First-principles data

amorphous In$_{0.39}$Sn$_{0.39}$Zn$_{0.22}$O$_{1.58}$ by r²SCAN+rVV10 (remark: a learned potential made the glass) -> dielectric constant (electronic part) 4.37, ε(0) 14.7